Calculated properties

In2BAs2Sb (I-4m2); revPBE+D3(BJ); calculated band gap: 0.0 eV
Cu$_{4}$In$_{3}$O$_{8}$Sc (P2/m), with the lattice vectors of Cu$_{4}$In$_{3}$GaO$_{8}$; HSE06 hybrid DFT; calculated band gap: 2.1 eV
C$_{2}$SiTi (P$\bar{4}$m2), -1.6% (110) biaxial strain; HSEsol (remark: doubtful: the step to a band edge, which was taken from another method's bands, may not hold here); calculated band gap: 1.5 eV
AsB$_{3}$N$_{2}$ (I$\bar{4}$m2), +1.6% (001) biaxial strain; GFN1-xTB (tight binding); calculated band gap: 3.3 eV